First-principles data

formula  symmetry  functional  result
Ga₂MgRh₂Sc  P3̄m1  r²SCAN  worst-axis resistivity scaling figure of merit ρ_0 × λ 30.1 ×10⁻¹⁶ Ω m²
Li2CrCl4  C2/m  r2SCAN+U  ΔE_hull 7 meV per atom; ρ 2.49 g/cm3